DFT results

compound  space group  functional  result
Cr5Ge3C  P63/mcm  r²SCAN  nearest-neighbour Cr–C distance 2.05 Å; nearest-neighbour Cr–Ge distance 2.54 Å
monoclinic Ag2Au2Zn3  C2/m, #12  r²SCAN  atomic volume 16.0 Å3/atom
CdIn2SnAs4  I-42m  GGA-PBEsol  stiffness matrix element C44 33.99 GPa; Poisson's ratio (Voigt–Reuss–Hill average) 0.302; longitudinal sound velocity vl (polycrystalline) 3.974 km s⁻¹; speed of sound (shear waves, polycrystal) 2.116 km s⁻¹; elastic-constant Debye temperature TD 231.7 K
Ba2PbAs2O6  R-3m  r²SCAN  nearest-neighbour As–O distance 1.76 Å; nearest-neighbour Pb–O distance 2.57 Å; nearest-neighbour Ba–O distance 2.77 Å